First-principles data

Within r2SCAN+rVV10, Cs2SnBr6 (#186) is found to have a total spin moment per formula unit of 0.00 μB. Within r2SCAN, MnPdHg8 (#221) is found to have a total spin moment per formula unit of 0.00 μB. LiCaN (#129) was studied in r2SCAN, where its total spin moment per formula unit equals 0.00 μB. HfSn2S4 (#62) was studied in r2SCANh, where its total spin moment per formula unit equals 0.00 μB. CsCl-type RuAl was studied in r2SCAN, where its total spin moment per formula unit equals 0.00 μB. Sr4Sb2S (#122) was studied in r2SCAN+rVV10, where its total spin moment per formula unit equals 0.00 μB. Fe2Ga (#164) was studied in r2SCAN, where its total spin moment per formula unit equals 4.98 μB. Within RPBE, L12 Mn3Ir (#221) is found to have a total spin moment per formula unit of 1.75 μB.